Simulation summary

According to r2SCAN with HSE06 band edges, nitrogen replacing sulfur in Ag2MgSiS4 (space group I-4) (remark: further charges may be stable) has a (0/1-) acceptor level above the valence band of 0.81 eV and a (0/1-) acceptor level below the conduction band of 2.12 eV.
At the HSE06 level, magnesium replacing copper in SrCuSbOSe2 (space group P21/m) shows a (1+/1-) transition level above the valence band of 1.45 eV and a (1+/1-) transition level below the conduction band of 0.41 eV.
According to DD-RSH-CAM, chlorine replacing oxygen in hexagonal BaTiO3 (6h site at (0.52, 0.04, 0.25)) (remark: further charges may be stable; The perfect crystal gains by a distortion that a defect or a carrier set off in another calculation, so it is probably unstable at 0 K, and these numbers are for the undistorted form) has a (1+/0) donor level above the valence band of 3.79 eV.
At the r2SCAN with HSE06 band edges level, a bromine antisite on the oxygen site in NdBi2O4Br (space group P4/mmm) (remark: further charges may be stable; 4f levels left out) shows a (1+/0) donor level above the valence band of 2.13 eV and a (1+/0) donor level below the conduction band of 0.01 eV.
According to HSE06, S on O's site in B-type Sc2O3 (space group C2/m) (site 2a at 0 0 0) (remark: further charges may be stable) has a (4+/2+) transition level above the valence band of 0.79 eV, a (4+/2+) transition level below the conduction band of 4.43 eV, a (2+/0) transition level above the valence band of 1.36 eV and a (2+/0) transition level below the conduction band of 3.87 eV.
According to r2SCAN with HSE06 band edges, interstitial hydrogen in BaZnO2 (space group P3121) has a (1+/1-) transition level above the valence band of 2.75 eV and a (1+/1-) transition level below the conduction band of 1.19 eV.
At the r2SCAN with HSE06 band edges level, interstitial hydrogen in BaCa2(CO3)2F2 (space group Cmcm) shows a (1+/1-) transition level above the valence band of 3.76 eV and a (1+/1-) transition level below the conduction band of 3.02 eV.
At the r2SCAN with HSE06 band edges level, Se vacancy in YCuOSe (space group P4/nmm) shows a (0/1-) acceptor level above the valence band of 2.00 eV, a (0/1-) acceptor level below the conduction band of 0.43 eV, a (1-/2-) double acceptor level above the valence band of 2.11 eV and a (1-/2-) double acceptor level below the conduction band of 0.32 eV.
According to r2SCAN+rVV10 with HSE06 band edges, interstitial magnesium in 2H-MoS2 (remark: further charges may be stable) has a (2+/1+) double donor level above the valence band of 1.17 eV, a (2+/1+) double donor level below the conduction band of 0.30 eV, a (1+/0) donor level above the valence band of 1.38 eV and a (1+/0) donor level below the conduction band of 0.09 eV.
According to HSE06, a germanium antisite on the sulfur site in monoclinic Cu2GeS3 (space group Cc) (Wyckoff position 4a (0.38, 0.08, 0.13)) (remark: further charges may be stable) has a (0/1-) acceptor level above the valence band of 0.49 eV and a (0/1-) acceptor level below the conduction band of 0.70 eV.
According to r2SCAN with HSE06 band edges, fluorine replacing oxygen in CaSi(BO3)2 (space group R-3) has a (1+/1-) transition level above the valence band of 5.65 eV and a (1+/1-) transition level below the conduction band of 2.20 eV.
At the r2SCAN+rVV10 with HSE06 band edges level, the fluorine self-interstitial in Sc2CF2 (space group P-3m1) (remark: further charges may be stable) shows a (3+/1-) transition level above the valence band of 0.53 eV and a (3+/1-) transition level below the conduction band of 1.32 eV.
At the r2SCAN with HSE06 band edges level, neodymium replacing dysprosium in monoclinic Dy2O3 (space group C2/m) (4i position, fractional coordinates 0.14, 0, 0.49) (remark: further charges may be stable; 4f levels left out) shows a (1+/0) donor level above the valence band of 0.66 eV and a (1+/0) donor level below the conduction band of 4.90 eV.
According to PBE0, chlorine replacing oxygen paired with silicon replacing aluminum in alpha-Al2O3 (remark: Cl_O–Si_Al(-2) has rearranged away from the named sites; the host may rearrange around Cl_O–Si_Al(-2)) has a (1-/2-) double acceptor level above the valence band of 7.94 eV.
At the r2SCAN with HSE06 band edges level, a missing phosphorus atom in MgP2 (space group P43212) (on the 8b lattice site at 0.02, 0.02, 0.63) shows a (1+/0) donor level above the valence band of 1.13 eV, a (1+/0) donor level below the conduction band of 1.02 eV, a (0/1-) acceptor level above the valence band of 1.27 eV and a (0/1-) acceptor level below the conduction band of 0.89 eV.
At the HSE06 level, potassium replacing barium in BaCaMgAsP (space group Cmc21) shows a (0/1-) acceptor level above the valence band of 0.02 eV and a (0/1-) acceptor level below the conduction band of 1.29 eV.
According to HSE06, interstitial H in CdBeS2 (space group Pna21) has a (1+/1-) transition level above the valence band of 2.25 eV and a (1+/1-) transition level below the conduction band of 1.34 eV.
At the r2SCAN with HSE06 band edges level, the barium self-interstitial in BaAl4O7 (space group Pmn21) (remark: further charges may be stable) shows a (2+/1+) double donor level above the valence band of 5.13 eV.
According to r2SCAN with HSE06 band edges, chromium replacing hafnium in polar orthorhombic HfO2 (space group Pca21) has a (2+/1+) double donor level above the valence band of 0.93 eV, a (2+/1+) double donor level below the conduction band of 5.16 eV, a (1+/0) donor level above the valence band of 1.38 eV, a (1+/0) donor level below the conduction band of 4.70 eV, a (0/1-) acceptor level above the valence band of 1.95 eV and a (0/1-) acceptor level below the conduction band of 4.14 eV.
According to r2SCAN with HSE06 band edges, oxygen replacing phosphorus in SrZnPF (space group P4/nmm) (remark: further charges may be stable) has a (1+/1-) transition level above the valence band of 1.30 eV and a (1+/1-) transition level below the conduction band of 0.41 eV.
According to r2SCAN+rVV10 with HSE06 band edges, a missing tin atom in kesterite Ag2ZnSnTe4 (remark: further charges may be stable) has a (2-/3-) triple acceptor level above the valence band of 0.83 eV and a (2-/3-) triple acceptor level below the conduction band of 0.05 eV.
According to r2SCAN, rhenium replacing tungsten in tungstenite (WS2) (space group P63/mmc) (remark: the donor level of Re_W is probably too deep) has a (1+/0) donor level above the valence band of 0.87 eV and a (0/1-) acceptor level above the valence band of 1.18 eV.
At the HSE06 level, a missing silicon atom in chalcopyrite MgSiAs2 shows a (2+/1+) double donor level above the valence band of 0.53 eV, a (2+/1+) double donor level below the conduction band of 1.28 eV, a (1+/0) donor level above the valence band of 0.62 eV and a (1+/0) donor level below the conduction band of 1.19 eV.
According to HSE06, interstitial O in LaV3O9 (space group P21/m) (remark: further charges may be stable) has a (2+/0) transition level above the valence band of 1.19 eV, a (2+/0) transition level below the conduction band of 3.01 eV, a (0/2-) transition level above the valence band of 3.17 eV and a (0/2-) transition level below the conduction band of 1.03 eV.